First-principles data

We ran r2SCAN+rVV10 on PaInNaCl6 (space group P-31c, no. 163) and found that its net spin moment is 0.11 μB per atom.
We ran DFT-r2SCAN on Co9ErSi2 (space group I4_1/amd, no. 141) and found that its 5d-projected local density of states at the Fermi level per eV per erbium atom is 0.46, its 3d-projected local density of states at the Fermi level per eV per cobalt atom is 0.84 and its 3p-projected local density of states at the Fermi level per eV per silicon atom is 0.34.
When C13H13N3O4 (space group Pc, no. 7) is calculated with r2SCAN+rVV10, the m_h* (∥ b) is 14 mₑ and the hole effective mass at 2° from the c axis is 45 mₑ.
We ran GW (G₀W₀@r2SCAN) on Ga11In12Ge2P23 (space group Pm, no. 6) (start: r²SCAN) and found that its calculated E_gap is 0.56 eV.
When PaScTl2Te4 (space group P2/m, no. 10) is calculated with r2SCAN+rVV10, the thallium 6s occupation number per atom is 1.9, the mean energy of the filled thallium 6s states measured from the Fermi level is -6.02 eV, the thallium 6p occupation number per atom is 1.1, the scandium 3d occupation number per atom is 1.7, the mean energy of the filled scandium 3d states measured from the Fermi level is -2.83 eV and the protactinium 6d occupation number per atom is 2.6.
We ran DFT-HSE06 on ThBiNd2LaO4Te (space group P4mm, no. 99) (remark: 4f levels left out) and found that its calculated smallest valence-to-conduction band separation at the same k-point is 0.81 eV.
When amorphous Fe52B27Co21 is calculated with DFT-r2SCAN (remark: a learned potential made the glass), the ρ is 7.454 g/cm³, the average atomic coordination is 11.975, the avg. bond length is 2.413 Å and the formation energy per atom (E_form) is -0.023 eV/atom.
When KHI2 (space group I4/mcm, no. 140) is calculated with DFT-PBEsol, the lowest Γ-point phonon frequency excluding acoustic modes (imaginary reported as negative) is 26.21 cm-1, the mean high-frequency relative permittivity is 3.662, the n_avg (long-wavelength limit, mean over directions) is 1.914 and the birefringence Δn (n_e − n_o) is -0.307.
We ran r2SCAN+U+rVV10 on VMg5Cl12 (space group C2/m, no. 12) and found that its Curie–Weiss temperature is -3.9 K.
We ran DFT-r2SCAN on Y5Cu4Zn (space group P4/mmm) and found that its CIELAB lightness L* is 70, its color coordinate a* is 0.00, its yellowness (b*) is 5 and its CIELAB chroma C* is 5.
When IrRh2Ni5 (space group I4/mmm, no. 139) is calculated with DFT-r2SCAN, the magnetization is 0.77 T and the spin polarisation at the Fermi level is -48 %.
When Ca2Hf7O16 (space group R-3) is calculated with DFT-r2SCAN, the direction-averaged CLTE at room temperature (full QHA with r2SCAN) is 7.6 ×10⁻⁶ K⁻¹ and the r²SCAN fraction of the positive part of CTE(300 K) compensated by modes with γ_i < 0 is 0.00 %.